| Crystal | Symmetry | Functional | Volume per atom [Å^3/atom] |
|---|---|---|---|
| Cu2B2SSe3 | P1 | r²SCAN | 16.2 |